{"compound": "trigonal CdZnSeTe", "space_group": "P3m1, #156", "method": "DFT (LDA)", "unit cell volume (4 atoms) [Å³]": 107.3}
{"compound": "monoclinic Cs6Fe2O5", "space_group": "Cm, #8", "method": "r²SCAN+rVV10", "unit cell volume [Å³]": 649.7, "number of formula units Z": 2}
{"compound": "C15 TaV2", "method": "vdW-DF3-opt2", "unit cell volume [Å³]": 354.5, "number of atoms in the cell": 24}
{"compound": "orthorhombic GeSi4", "space_group": "Imm2, #44", "method": "PET-OMat-S (machine-learned potential)", "unit cell volume [Å³]": 419.6, "number of formula units Z": 4, "volume per atom [Å³]": 20.98}
{"compound": "orthorhombic In3Te", "space_group": "Pnma, #62", "method": "DFT (PBEsol)", "unit cell volume [Å³]": 444.2, "number of atoms in the cell": 16}
{"compound": "Y2Zr2N3", "space_group": "C2/m", "method": "DFT (r2SCAN)", "unit cell volume (14 atoms) [Å³]": 216.7}
{"compound": "orthorhombic Ba2Au3Ga", "space_group": "Pmm2, #25", "method": "DFT (r2SCAN)", "unit cell volume (Z = 1) [Å³]": 169.0}
{"compound": "tetragonal Mg2ZrTiNi4Bi4", "space_group": "I-4, #82", "method": "PET-OMat-S (machine-learned potential)", "unit cell volume [Å³]": 478.3, "number of formula units Z": 2}
{"compound": "tetragonal Na2CaSbH", "space_group": "P4/mmm, #123", "method": "DFT (r2SCAN)", "unit cell volume [Å³]": 108.1, "number of formula units Z": 1}
{"compound": "Ag", "space_group": "C2/m", "method": "DFT (PBE)", "unit cell volume (2 atoms) [Å³]": 35.66, "volume per atom [Å³]": 17.83}
{"compound": "monoclinic ordered NiSi0.25Ge0.75", "space_group": "Pm, #6", "method": "DFT (LDA)", "unit cell volume [Å³]": 99.76, "number of atoms in the cell": 8}
{"compound": "tetragonal Co8Cu", "space_group": "I4/mmm, #139", "method": "DFT (r2SCAN)", "unit cell volume (Z = 2) [Å³]": 196.2}
{"compound": "monoclinic Ta5B3", "space_group": "P2/m, #10", "method": "DFT (r2SCAN)", "unit cell volume [Å³]": 627.8, "number of formula units Z": 6}
{"compound": "KTcAs", "space_group": "P4/nmm", "method": "DFT (r2SCAN)", "unit cell volume (6 atoms) [Å³]": 174.8}
{"compound": "rock-salt AlAs", "space_group": "Fm-3m", "method": "DFT (PBEsol)", "unit cell volume (Z = 4) [Å³]": 145.0}
{"compound": "monoclinic TiCo2Al5", "space_group": "P2/m, #10", "method": "hybrid DFT (HSE06)", "unit cell volume (8 atoms) [Å³]": 109.5}
{"compound": "monoclinic CuGa2Si2N5", "space_group": "Cc, #9", "method": "DFT (r2SCAN)", "unit cell volume [Å³]": 415.6, "number of atoms in the cell": 40, "volume per atom [Å³]": 10.39}
{"compound": "tetragonal Rh2ZnCoBi8", "space_group": "I4/mmm, #139", "method": "HSE03", "unit cell volume (24 atoms) [Å³]": 601.0}
{"compound": "CuAlCl4", "space_group": "I-4", "method": "SOGGA", "unit cell volume [Å³]": 291.0, "number of formula units Z": 2, "volume per atom [Å³]": 24.25}
{"compound": "hcp sodium", "method": "MACE-MPA-0 (machine-learned potential)", "unit cell volume [Å³]": 72.93, "number of atoms in the cell": 2}
{"compound": "monoclinic InCuHfSeS2", "space_group": "P2_1/m, #11", "method": "DFT (r2SCAN)", "unit cell volume [Å³]": 274.8, "number of formula units Z": 2}
{"compound": "triclinic Cu2ZnSiS2Se2", "space_group": "P1, #1", "method": "DFT (PBEsol)", "remark": "doubtful: it relaxed to a cell whose proportions differ from the given one's by over 8%", "unit cell volume [Å³]": 152.2, "number of atoms in the cell": 8}
{"compound": "monoclinic Cu2HgSiSTeSe2", "space_group": "Cm, #8", "method": "DFT (PBEsol)", "unit cell volume (16 atoms) [Å³]": 358.0}
{"compound": "cubic manganese", "space_group": "Fm-3m, #225", "method": "DFT (PBE)", "unit cell volume [Å³]": 42.97, "number of atoms in the cell": 4}
{"compound": "monoclinic ordered Hf0.5Ti0.5Se2", "space_group": "P2_1, #4", "method": "SevenNet-0+D3(BJ) (machine-learned potential)", "unit cell volume [Å³]": 251.9, "number of atoms in the cell": 12}
{"compound": "A15 Zr3Sn", "space_group": "Pm-3n", "method": "DFT (r2SCAN)", "unit cell volume [Å³]": 179.0, "number of formula units Z": 2, "volume per atom [Å³]": 22.37}
{"compound": "hexagonal Ti6AuTe2", "space_group": "P-62m, #189", "method": "DFT (r2SCAN)", "unit cell volume (Z = 1) [Å³]": 165.3}
{"compound": "monoclinic Ga4AlBN4Sb2", "space_group": "Cm, #8", "method": "DFT (r2SCAN)", "unit cell volume [Å³]": 350.7, "number of formula units Z": 2, "volume per atom [Å³]": 14.61}
{"compound": "cubic silicon tetrafluoride", "space_group": "I-43m, #217", "method": "r²SCAN+rVV10", "unit cell volume [Å³]": 144.1, "number of formula units Z": 2}
{"compound": "tetragonal CoPd2", "space_group": "I4/mmm, #139", "method": "DFT (r2SCAN)", "unit cell volume [Å³]": 82.68, "number of formula units Z": 2}
{"compound": "Ge2ZrHfO6", "space_group": "Pmm2", "method": "MACE-MPA-0 (machine-learned potential)", "unit cell volume [Å³]": 144.3, "number of formula units Z": 1, "volume per atom [Å³]": 14.43}
{"compound": "c-boron arsenide", "method": "DFT (LDA)", "unit cell volume [Å³]": 106.0, "number of atoms in the cell": 8}